Compound; Space group; Functional; Result
Ti4NbRh3 intermetallic; P4/mmm; r2SCAN; "shortest Ti–Rh distance 2.65 angstrom; shortest Ti–Nb distance 2.77 angstrom"
BaNi4Si12; Im-3; r2SCAN; "shortest Ni–Si distance 2.31 angstrom; shortest Ba–Si distance 3.20 angstrom"
barium palladium tantalum oxide (Ba4PdTaO8); Cmmm; r2SCAN; "shortest Ta–O distance 1.97 angstrom; shortest Pd–O distance 2.06 angstrom; shortest Ba–O distance 2.62 angstrom"
Ag2Hg2Te3O12; P2_1/c; r2SCAN; "shortest Te–O distance 1.85 angstrom; shortest Hg–O distance 2.06 angstrom; shortest Ag–O distance 2.35 angstrom"
ZrCuSi; P4/nmm; r2SCAN; "shortest Cu–Si distance 2.43 angstrom; shortest Zr–Si distance 2.76 angstrom"
Ti2Ta5Nb; I4/mmm; r2SCAN; "shortest Ta–Nb distance 2.85 angstrom; dNN(Ta–Ta) 2.85 angstrom; shortest Ti–Ta distance 2.85 angstrom"
ErPdGa intermetallic; Pnma; r2SCAN; "shortest Pd–Ga distance 2.58 angstrom; shortest Er–Pd distance 2.88 angstrom"
dysprosium protactinium molybdenum oxide (DyPaMoO6); P4_2nm; r2SCAN; "shortest Mo–O distance 2.03 angstrom; shortest Pa–O distance 2.16 angstrom; shortest Dy–O distance 2.23 angstrom"
Ca2Pt3Ga; R-3m; r2SCAN; "shortest Pt–Ga distance 2.61 angstrom; shortest Ca–Pt distance 3.03 angstrom"
Nb2Rh9Ga intermetallic; P4/mmm; r2SCAN; "shortest Nb–Rh distance 2.68 angstrom; shortest Rh–Ga distance 2.71 angstrom; dNN(Rh–Rh) 2.71 angstrom"
Sr3Zn intermetallic; Pnma; r2SCAN; shortest Sr–Zn distance 3.25 angstrom
Co3Ir intermetallic; P-6m2; r2SCAN; "dNN(Co–Co) 2.45 angstrom; dNN(Ir–Ir) 2.60 angstrom"